First-principles data

HSE06+BSE predicts that double perovskite Ba2ScNbO6 (Fm-3m) (external pressure of 16 GPa) has a binding energy Eb of the lowest-energy direct exciton of 0.489 eV and a refractive index at λ = 589 nm from the Bethe–Salpeter equation of 2.329.